Simulation summary

MoAlB MAB phase (space group Cmcm), (010) surface, sites: 1 by RPA, on RPBE's structures → H adsorption energy (RPA) -0.68 eV